{"formula": "SrRh6Sn3As", "sg": "P-6m2", "xc": "r2SCAN", "remark": "metallic, and in good metals electrons carry most of the heat", "bulk over shear modulus": 2.31, "longitudinal sound speed [km/s]": 5.03, "transverse sound speed [km/s]": 2.63, "mean sound speed [km/s]": 2.95, "Debye temperature [K]": 336, "minimum lattice thermal conductivity [W/(m K)]": 0.84}